Calculated properties

Calculations on Co$_{2}$PtSe$_{4}$ (space group Fd$\bar{3}$m) with r2SCAN yield a density of electronic states at ε$_{F}$ of 0.43 per eV per atom.
Calculations on interstitial Se in Sr5SeS4 (space group C2/m) with r2SCAN+rVV10 with HSE06 band edges (remark: further charges may be stable) yield a trap level E$_{t}$ − E$_{v}$ (0/+2) of 0.52 eV and a trap depth E$_{c}$ − E$_{t}$ (0/+2) of 2.77 eV.
With r2SCAN, we obtain for Li2CrHf2S6 (space group C2/m) a minimum Cr–S interatomic distance of 2.45 Å, a minimum Hf–S interatomic distance of 2.52 Å and a minimum Li–S interatomic distance of 2.62 Å.
Calculations on Rb$_{4}$Cu$_{2}$BiAs (space group Amm2) with r2SCAN+rVV10 shifted to the HSE06 gap yield a theoretical absorption onset relative to the band gap of 0.74 eV, an absorption threshold for vertical transitions at α = 10 μm⁻¹ of 2.37 eV, an α$_{dir}$(589 nm) of 0.99 per μm and a theoretical maximum power conversion efficiency of a 0.5 μm thick solar cell from direct absorption of 14.8 %.
With PBEsol, we obtain for HfSH$_{2}$ (space group Pmn2$_{1}$) (remark: doubtful: the gap is so narrow that the bands may be crossed or inverted) a theoretical energy band gap of 0.0 eV.
Calculations on BaVO$_{3}$ (space group P1) with r2SCAN+U yield a mean onsite force constant of the barium atoms of 112 N/m, a mean onsite force constant of the vanadium atoms of 334 N/m and a mean onsite force constant of the oxygen atoms of 170 N/m.
Calculations on Pb4Lu2O7 (space group Iba2) with r2SCANh yield a theoretical smallest direct band-gap energy E$_{g}$,dir of 3.55 eV, a bandgap calculated with spin–orbit coupling (SOC) of 3.45 eV, a density of 8.78 g/cm³ and an energy above the convex hull of competing phases of 44 meV/atom.
Calculations on SrYAgSeS$_{2}$ (space group Cmcm) with r2SCAN with spin–orbit coupling yield a Seebeck tensor component S$_{aa}$ at 900 K without doping of -375 μV K⁻¹, an undoped thermopower at 900 K with ∇T along b of -775 μV K⁻¹ and a S$_{c}$ (undoped, 900 K) of 418 μV K⁻¹.
Calculations on Ba$_{2}$SrIr (space group Cmcm) with r2SCAN+rVV10 yield a net magnetization of 0.0 μ_B/atom.
Calculations on C10H7ClN4O7 (space group P-1) with r2SCAN+rVV10 shifted to the HSE06 gap yield a static refractive index n(0) of 1.80, an ε$_{inf}$ of 3.26, a refractive index at a wavelength of 589 nm of 1.87, a long-wavelength Δn of 0.345, a birefringence value (Δn) at λ = 589 nm of 0.408 and a V$_{d}$ of 16.
With PET-OMAD-S (machine-learned potential), we obtain for TaNb2N3 (space group R32) a G$_{VRH}$ of 192.9 GPa, a VRH Young's modulus of 477.2 GPa, a C$_{11}$ of 528.0 GPa, a C$_{12}$ of 177.4 GPa, a C$_{13}$ of 157.9 GPa and a C$_{33}$ of 694.2 GPa.
Calculations on Ca$_{2}$Sc$_{3}$Sn$_{4}$ (space group P2$_{1}$/c) with r2SCAN yield a mean atomic volume of 26 A^3/atom.